formula	symmetry	system	theory	remark	result
VCoSi	F-43m, #216	-	r²SCAN	-	upper limit of the phonon spectrum 426 cm-1; highest longitudinal-optic mode frequency at the Brillouin zone centre 422 cm-1; mean vibrational frequency 293 cm-1; ΘD from the first moment of the phonon DOS 562 K; width of the largest phonon bandgap 27 cm-1; zero-point energy correction 54.5 meV atom⁻¹
MgTaN2	I41/amd, #141	-	GGA-PBEsol	-	formation energy per atom -1.23 eV/atom
NiSi3P3	P21, #4	-	HSE	-	calculated energy band gap 0.00 eV
Sr(SH)I	P63mc, #186	-	r2SCAN+rVV10	-	ΔE(VB1–VB2) 0.00 eV
ordered Ba0.5Sr0.5Pt	Amm2, #38	-	r²SCAN	-	intraband plasma frequency 1.21 eV; vF,rms 3.90 ×10⁵ m/s; λ × ρ0 149 ×10⁻¹⁶ Ω m²; ωp,min 0.74 eV; maximum plasma frequency 1.70 eV; product of resistivity and electron mean free path along the most favourable axis 78.1 ×10⁻¹⁶ Ω m²
Rh2ZrIn	I4/mmm, #139	-	r²SCAN	-	modulus of rigidity 75.5 GPa; elastic modulus 199 GPa; lateral contraction ratio ν 0.32; calculated density 10.1 g/cm3; bulk modulus of elasticity 183 GPa; universal anisotropy index (5G_V/GR + KV/KR − 6) 0.54
Ca3Ag5Al6	Pmmn	-	r²SCAN	-	average Bader volume per Ca atom 14.0 Å³; average Bader volume per Ag atom 28.6 Å³; average Bader volume per Al atom 15.9 Å³
FeSe2O5	C2/c, #15	-	r2SCAN+U	-	effective mass of holes at 9° to the ab-plane normal 7.9 m_e; hole effective mass at 9° from the a axis 12 m_e
Zn3Se2S	Cc, #9	-	r²SCAN	-	Fröhlich α (electrons) 0.427; e⁻ polaron binding energy 15 meV; electron-polaron mass m_pol 0.16 m_e; hole Fröhlich coupling constant 0.928; hole-polaron binding energy Eb 32 meV; average energy of the polar longitudinal-optic modes 34 meV
KTl2Sb	Cmcm, #63	-	r2SCAN+rVV10	-	CIE L* 76; CIE 1976 a* coordinate -1; b* value -6; chroma (C*ab) 6
Y3AlSe2	Immm, #71	-	r2SCAN+rVV10	-	elastic constant C44 33.6 GPa; elastic constant C55 80.7 GPa; elastic constant C66 29.1 GPa
In6GaN6Sb	R3m, #160	-	GGA-PBEsol	-	N(E) within ~0.4 eV of EF 0.139 states/eV per atom
glassy N-Si (42.9 at.% Si, balance N)	-	copper in an interstitial position (Cu_{i})	HSE	this method failed its lab check in oxides; a learned potential made the glass; the carrier often lies away from the defect	σ of ε(+2/+1) − E_VBM over sites 0.21 eV
MgNi3B2	P6422, #181	neutral missing nickel atom (v_{Ni}), site 3d at 0.5 0 0.5, Ni-rich	r²SCAN	-	defect formation energy (no ionic relaxation) 2.35 eV; change in total magnetic moment 0.0 μ_B
InSbSe	Pm, #6	positive charge carriers (holes)	HSE06 with spin–orbit coupling	-	maximum PF/τ at 300 K 5.2 ×10¹⁰ W/(m K² s); maximum PF/τ at 600 K 13 ×10¹⁰ W/(m K² s); maximum PF/τ at 900 K 22 ×10¹⁰ W/(m K² s)
Ba2Ho(BO3)2Cl	P21/m, #11	at 300 K	r²SCAN	-	median phonon MFP for thermal transport 16 nm; median group velocity of heat-carrying phonons 2.2 km/s; median relaxation time τ of the heat carriers 6.0 ps